According to r²SCAN+DMFT at 600 K with a fixed double counting, paramagnetic, Nb3V2Te4 in C2/m (double counting: fixed, bands: r2scan, kelvin: 600) has a paramagnet's gap by DMFT of 0.0 eV, a mass enhancement by DMFT of 1.47, an electronic heat capacity coefficient γ by DMFT, per formula unit of 21.8 mJ/(mol K²), a paramagnet's largest lasting local moment along one axis by DMFT of 0.64 μB and a largest instantaneous local moment along one axis by DMFT of 2.00 μB.

At the PBEsol+DMFT at 600 K with U = 6.5 eV, paramagnetic level, ZnNiRuO4 in P4_122 (u: 6.5, double counting: following, bands: pbesol, kelvin: 600) shows a paramagnet's gap by DMFT of 0.0 eV, a paramagnet's largest lasting local moment along one axis by DMFT of 1.80 μB and a largest instantaneous local moment along one axis by DMFT of 2.02 μB.

According to PBEsol+DMFT at 600 K with a fixed double counting, paramagnetic, Cr4NiGa3 in P-4m2 (double counting: fixed, bands: pbesol, kelvin: 600) has a paramagnet's gap by DMFT of 0.0 eV, a mass enhancement by DMFT of 3.07, an electronic heat capacity coefficient γ by DMFT, per formula unit of 72.2 mJ/(mol K²), a paramagnet's largest lasting local moment along one axis by DMFT of 1.72 μB and a largest instantaneous local moment along one axis by DMFT of 2.69 μB.

At the r²SCAN+DMFT at 600 K with a fixed double counting, paramagnetic level, HfMnB4 in Cmmm shows a paramagnet's gap by DMFT of 0.0 eV, a mass enhancement by DMFT of 1.29, an electronic heat capacity coefficient γ by DMFT, per formula unit of 6.8 mJ/(mol K²), a largest instantaneous local moment along one axis by DMFT of 1.80 μB and a lasting local moment by DMFT of 0.30 μB.

According to PBEsol+DMFT at 600 K with a fixed double counting, paramagnetic, Ca2TiVN4 in R-3m (double counting: fixed, bands: pbesol, kelvin: 600) has a paramagnet's gap by DMFT of 0.0 eV, a mass enhancement by DMFT of 1.59, an electronic heat capacity coefficient γ by DMFT, per formula unit of 17.7 mJ/(mol K²), a paramagnet's largest lasting local moment along one axis by DMFT of 0.56 μB and a largest instantaneous local moment along one axis by DMFT of 1.71 μB.

According to r²SCAN+DMFT at 600 K with a fixed double counting, paramagnetic, Fe6CoRh5 in Immm (double counting: fixed, bands: r2scan, kelvin: 600) has a paramagnet's gap by DMFT of 0.0 eV, a paramagnet's largest lasting local moment along one axis by DMFT of 2.73 μB and a largest instantaneous local moment along one axis by DMFT of 2.91 μB.

According to PBEsol+DMFT at 600 K with a fixed double counting, paramagnetic, NbMn6AlC2 in Fm-3m (double counting: fixed, bands: pbesol, kelvin: 600) has a paramagnet's gap by DMFT of 0.0 eV, a mass enhancement by DMFT of 3.19, an electronic heat capacity coefficient γ by DMFT, per formula unit of 108.2 mJ/(mol K²), a paramagnet's largest lasting local moment along one axis by DMFT of 1.56 μB and a largest instantaneous local moment along one axis by DMFT of 2.47 μB.

At the r²SCAN+DMFT at 600 K with a fixed double counting, paramagnetic level, TaFeAs in Pnma shows a paramagnet's gap by DMFT of 0.0 eV, a mass enhancement by DMFT of 1.28, an electronic heat capacity coefficient γ by DMFT, per formula unit of 2.6 mJ/(mol K²), an instantaneous local moment by DMFT of 1.705 μB and a lasting local moment by DMFT of 0.16 μB.

According to r²SCAN+DMFT at 600 K with a fixed double counting, paramagnetic, Fe3Ru4Al8 in R-3m (double counting: fixed, bands: r2scan, kelvin: 600) has a paramagnet's gap by DMFT of 0.0 eV, a paramagnet's largest lasting local moment along one axis by DMFT of 1.09 μB and a largest instantaneous local moment along one axis by DMFT of 1.91 μB.

At the PBEsol+DMFT at 600 K with a fixed double counting, paramagnetic level, Heusler compound Ru2CrSi (double counting: fixed, bands: pbesol, kelvin: 600) shows a paramagnet's gap by DMFT of 0.2 eV, a lasting local moment by DMFT of 2.38 μB and an instantaneous local moment by DMFT of 2.82 μB.

According to PBEsol+DMFT at 600 K, paramagnetic, LaNb2O6 in Pnma (double counting: following, bands: pbesol, kelvin: 600) has a paramagnet's gap by DMFT of 0.0 eV, a mass enhancement by DMFT of 1.25, an electronic heat capacity coefficient γ by DMFT, per formula unit of 10.2 mJ/(mol K²), a paramagnet's largest lasting local moment along one axis by DMFT of 0.18 μB and a largest instantaneous local moment along one axis by DMFT of 1.41 μB.

According to r²SCAN+DMFT at 600 K with a fixed double counting, paramagnetic, Mn2FeB2 in P4/mbm has a paramagnet's gap by DMFT of 0.0 eV, a largest instantaneous local moment along one axis by DMFT of 2.12 μB and a paramagnet's largest lasting local moment along one axis by DMFT of 0.99 μB.